First-principles data

Within r²SCAN+rVV10, BiSiTe3 (P-31m, #162) is found to have a phonon contribution to the Helmholtz free energy (T = 50 K) of 24 meV per atom, a phonon contribution to the Helmholtz free energy (T = 100 K) of 16 meV per atom, a phonon contribution to the Helmholtz free energy (T = 200 K) of -13 meV per atom, a phonon contribution to the Helmholtz free energy (T = 298 K) of -53 meV per atom, a phonon contribution to the Helmholtz free energy (T = 600 K) of -219 meV per atom and a phonon contribution to the Helmholtz free energy (T = 1000 K) of -498 meV per atom.
Immm CsO(010) on I4/m CsAgO(110) was studied in r²SCAN+rVV10, where its work of interfacial separation equals 0.33 J m⁻², its shortest distance across the interface equals 2.71 angstrom and its interfacial dipole equals 0.54 eV.
Within N12, cadmium at the antimony position in a sheet of Cu2Sb2S5 (1-in-8 replacement) (remark: doubtful: the cells may differ in a second way, such as a distortion that only some of them made, so their differences needn't come from the stated change) is found to have a N(E) within ~0.4 eV of EF of 0.571 states/eV per atom.
Within r²SCAN shifted to the HSE06 gap, LiMg2ReN4 (Pmn2_1, #31) is found to have a refractive index extrapolated to infinite wavelength of 2.26, an electronic dielectric constant of 5.10, a refractive index at a wavelength of 589 nm of 2.36, a long-wavelength Δn of 0.017, a birefringence at 589 nm of 0.018 and an Abbe's number of 17.
Within DFT (LDA), zinc at the aluminum position in AlBNP (R3m, #160) (1-in-13 replacement) (remark: doubtful: it includes the strain energy of another functional's geometry) is found to have an energy of substitution of 1.89 eV.
MnGa2Al6 (P-62m) was studied in DFT-HSE06, where its lowest q = 0 optical phonon frequency ν_opt (minus sign if imaginary) equals 84.56 cm-1.
WFeCo (Imma, #74) was studied in DFT-r2SCAN, where its density ρ equals 13.3 g/cm³.
Y3Ni4Si4 (Immm) was studied in DFT-r2SCAN, where its electric field gradient Vzz at Ni equals -3.48 ×10²¹ V/m², its ηQ(Ni) equals 0.36, its Ni quadrupolar coupling magnitude equals 13.6 MHz and its highest nuclear quadrupole resonance frequency of nickel equals 6.97 MHz.